{"formula": "2H-VS2", "xc": "r2SCAN+rVV10", "maximum spin moment within an atomic sphere [Bohr magnetons]": 0.91}
{"formula": "V-Rh-Ga compound V2Rh5Ga", "sg": "Pbam", "xc": "DFT (r2SCAN)", "maximum spin moment within an atomic sphere [Bohr magnetons]": 0.78, "total energy of the lowest non-AM ordering minus that of the lowest AM ordering [meV per magnetic atom]": -17}
{"formula": "C4H6MnN6O3", "sg": "P21/c", "xc": "r2SCAN+rVV10", "maximum spin moment within an atomic sphere [Bohr magnetons]": 4.19, "total energy of the lowest non-AM ordering minus that of the lowest AM ordering [meV per magnetic atom]": -1.2}
{"formula": "Hf-Co-Ga compound Hf4Co2Ga5", "sg": "P2/m", "xc": "DFT (r2SCAN)", "maximum spin moment within an atomic sphere [Bohr magnetons]": 0.84}
{"formula": "tungsten iron boride WFe2B", "sg": "Cmcm", "xc": "DFT (r2SCAN)", "maximum spin moment within an atomic sphere [Bohr magnetons]": 2.03, "total energy of the lowest non-AM ordering minus that of the lowest AM ordering [meV per magnetic atom]": -30}
{"formula": "Hf-Cu compound HfCu", "sg": "P4mm", "xc": "DFT (r2SCAN)", "maximum spin moment within an atomic sphere [Bohr magnetons]": 0.16}
{"formula": "Ti-Au-In compound Ti2Au2In", "sg": "P4/mbm", "xc": "DFT (r2SCAN)", "maximum spin moment within an atomic sphere [Bohr magnetons]": 0.65, "average spin splitting in the highest 1 eV of occupied states [eV]": 0.041, "average spin splitting in the lowest 1 eV of unoccupied states [eV]": 0.039, "largest transport spin polarization [%]": 18}
{"formula": "Ti-V-Ni compound Ti2V2Ni", "sg": "I4/mmm", "xc": "DFT (r2SCAN)", "maximum spin moment within an atomic sphere [Bohr magnetons]": 0.75}
{"formula": "hafnium chromium boride Hf3CrB7", "sg": "Cmcm", "xc": "DFT (r2SCAN)", "maximum spin moment within an atomic sphere [Bohr magnetons]": 1.04}
{"formula": "Ca2MnRh4P3", "sg": "P-4m2", "xc": "DFT (r2SCAN)", "maximum spin moment within an atomic sphere [Bohr magnetons]": 3.56}
{"formula": "F7 Mn6 O5", "sg": "P1", "xc": "r2SCAN+U", "maximum spin moment within an atomic sphere [Bohr magnetons]": 4.06}
{"formula": "Cr-Mn-Ru-Ga compound CrMnRu4Ga2", "sg": "P4/mmm", "xc": "DFT (r2SCAN)", "maximum spin moment within an atomic sphere [Bohr magnetons]": 2.95}
{"formula": "barium tantalum tungsten oxide Ba2TaWO6", "sg": "Fm-3m", "xc": "r2SCAN+U", "maximum spin moment within an atomic sphere [Bohr magnetons]": 1.40}